Simulation summary

| compound | space group | system | theory | result |
|---|---|---|---|---|
| hafnium cobalt hydride (HfCoH₆) | F4̄3m, #216 | - | PBEsol, harmonic | top-to-bottom frequency ratio of the lowest-lying gap in the PBEsol phonon spectrum (1 when there is no gap) 1.37; harmonic ZPVE at the GGA-PBEsol level 162.9 meV/atom; PBEsol vibrational entropy S_vib at 298 K 84.0 J/(mol K); harmonic Cv(298 K) from PBEsol 82.4 J/(mol K) |
| bismuth gallium oxide (BiGaO₃) | Cm, #8 | - | PBEsol, harmonic | top-to-bottom frequency ratio of the lowest-lying gap in the PBEsol phonon spectrum (1 when there is no gap) 1; harmonic ZPVE at the GGA-PBEsol level 57.1 meV/atom; PBEsol vibrational entropy S_vib at 298 K 122.0 J/(mol K) |
| RbBeP | C2/m | - | PBEsol, harmonic | top-to-bottom frequency ratio of the lowest-lying gap in the PBEsol phonon spectrum (1 when there is no gap) 1.32; harmonic ZPVE at the GGA-PBEsol level 48.3 meV/atom; PBEsol vibrational entropy S_vib at 298 K 93.9 J/(mol K) |
| cesium mercury palladium chloride (Cs₂HgPdCl₆) | I4/mmm, #139 | element: Cs | PBEsol, harmonic | top-to-bottom frequency ratio of the lowest-lying gap in the PBEsol phonon spectrum (1 when there is no gap) 1.07; harmonic ZPVE at the GGA-PBEsol level 22.0 meV/atom; PBEsol vibrational entropy S_vib at 298 K 473 J/(mol K); harmonic Cv(298 K) from PBEsol 239 J/(mol K); PBEsol cesium phonon band center 41 1/cm; one-dimensional root mean square displacement of cesium atoms at 298 K (PBEsol) 0.200 Å |
| CuKLa₂S₃Te | Cmcm, #63 | element: K | PBEsol, harmonic | top-to-bottom frequency ratio of the lowest-lying gap in the PBEsol phonon spectrum (1 when there is no gap) 1.08; harmonic ZPVE at the GGA-PBEsol level 26.6 meV/atom; PBEsol vibrational entropy S_vib at 298 K 312.8 J/(mol K); PBEsol potassium phonon band center 75 1/cm; mean force constant of K (PBEsol) 13 N/m; one-dimensional root mean square displacement of potassium atoms at 0 K (PBEsol) 0.0776 Å |
| SrCo₂Al₉ intermetallic | P6/mmm, #191 | element: Al | PBEsol, harmonic | top-to-bottom frequency ratio of the lowest-lying gap in the PBEsol phonon spectrum (1 when there is no gap) 1.3; harmonic ZPVE at the GGA-PBEsol level 45.0 meV/atom; PBEsol vibrational entropy S_vib at 298 K 302 J/(mol K); PBEsol aluminum phonon band center 261 1/cm; mean force constant of Al (PBEsol) 122 N/m; one-dimensional root mean square displacement of aluminum atoms at 0 K (PBEsol) 0.0528 Å |
| ClCs₂F₅Pb₂ | Imm2, #44 | - | PBEsol, harmonic | top-to-bottom frequency ratio of the lowest-lying gap in the PBEsol phonon spectrum (1 when there is no gap) 1; harmonic ZPVE at the GGA-PBEsol level 22.1 meV/atom; PBEsol vibrational entropy S_vib at 298 K 451 J/(mol K) |
| GeLu₂Te₄ | Fd3̄m, #227 | - | PBEsol, harmonic | top-to-bottom frequency ratio of the lowest-lying gap in the PBEsol phonon spectrum (1 when there is no gap) 1; harmonic ZPVE at the GGA-PBEsol level 18.2 meV/atom; PBEsol vibrational entropy S_vib at 298 K 333.2 J/(mol K) |
| PtAu₄ intermetallic | I4/m, #87 | element: Au | PBEsol, harmonic | top-to-bottom frequency ratio of the lowest-lying gap in the PBEsol phonon spectrum (1 when there is no gap) 1; harmonic ZPVE at the GGA-PBEsol level 18.4 meV/atom; PBEsol vibrational entropy S_vib at 298 K 228.0 J/(mol K); PBEsol gold phonon band center 99 1/cm; mean force constant of Au (PBEsol) 129 N/m; one-dimensional root mean square displacement of gold atoms at 0 K (PBEsol) 0.0321 Å |
| nickel zirconium selenide (NiZrSe₂) | P3m1, #156 | - | PBEsol, harmonic | top-to-bottom frequency ratio of the lowest-lying gap in the PBEsol phonon spectrum (1 when there is no gap) 1; harmonic ZPVE at the GGA-PBEsol level 32.5 meV/atom; PBEsol vibrational entropy S_vib at 298 K 129.2 J/(mol K) |
| barium holmium nickel oxide (BaHoNi₂O₅) | P4/mmm, #123 | - | PBEsol, harmonic | top-to-bottom frequency ratio of the lowest-lying gap in the PBEsol phonon spectrum (1 when there is no gap) 1; harmonic ZPVE at the GGA-PBEsol level 54.2 meV/atom; PBEsol vibrational entropy S_vib at 298 K 203.4 J/(mol K) |
| lanthanum uranium oxide (La₂UO₆) | P3̄m1, #164 | - | PBEsol, harmonic | top-to-bottom frequency ratio of the lowest-lying gap in the PBEsol phonon spectrum (1 when there is no gap) 1.14; harmonic ZPVE at the GGA-PBEsol level 56.7 meV/atom; PBEsol vibrational entropy S_vib at 298 K 198.9 J/(mol K); harmonic Cv(298 K) from PBEsol 183.6 J/(mol K) |